r2SCAN predicts that Ni6Zn5Ge (space group Immm, #71) has a DOS(E_F) of 0.38 per eV per atom. r2SCAN gives Ca2Ag3ZnSn4 (space group P-4m2) a DOS(E_F) of 0.30 per eV per atom. r2SCAN gives Ni3In (space group P6_3/mmc, #194) a DOS(E_F) of 0.65 per eV per atom. r2SCAN gives Mg3In4Al (space group I4/mmm, #139) a DOS(E_F) of 0.39 per eV per atom. r2SCAN gives VGaAl2 (space group I4/mmm, #139) a DOS(E_F) of 0.13 per eV per atom. r2SCAN predicts that Ca2Rh3As4 (space group Fmmm, #69) has a DOS(E_F) of 0.50 per eV per atom. r2SCAN predicts that YRhAl (space group Pnma) has a DOS(E_F) of 0.47 per eV per atom. r2SCAN gives CuHf4N3 (space group R-3m) a DOS(E_F) of 0.25 per eV per atom.